Calculated properties

Q: What does PET-OMat-S (machine-learned potential) give for Ga3AlP3As (Pmm2)?
A: The unit cell volume (8 atoms) is 172.3 Å³.

Task: estimate the PET-OMat-S (machine-learned potential) result for As₂BiGa₄Sb (Pmm2, No. 25).
Answer: unit cell volume 221.5 Å³ and number of formula units Z 1

Task: estimate the r2SCAN meta-GGA result for Nb2C (Pnma).
Answer: unit cell volume (12 atoms) 168.9 Å³ and volume per atom 14.07 Å³

Task: estimate the PET-MAD-S 1.6 (machine-learned potential) result for Hf₃Rh₂Zr (P4mm, No. 99).
Answer: unit cell volume 113.5 Å³ and number of formula units Z 1

Q: What does r2SCAN meta-GGA give for NO₇S₈Zr₈ (P4̄m2, No. 115)?
A: The unit cell volume (24 atoms) is 333.1 Å³ and the volume per atom is 13.88 Å³.

Q: What does r2SCAN+rVV10 give for Br₃Si (C2/m, No. 12)?
A: The unit cell volume is 528.8 Å³ and the number of atoms in the cell is 16.

Q: What does r2SCAN+rVV10 give for ZnInAlS4 (I-4)?
A: The unit cell volume (Z = 2) is 311.8 Å³ and the volume per atom is 22.27 Å³.

Q: What does r2SCAN+D3(BJ) give for C₃₂H₂₆P₂O₄ (P1̄, No. 2)?
A: The unit cell volume (64 atoms) is 601.1 Å³.